We ran r2SCAN+D3(BJ)-ATM on RbCa2TaO5 (Immm) and found that its cell volume V (18 atoms) is 261.1 Å³.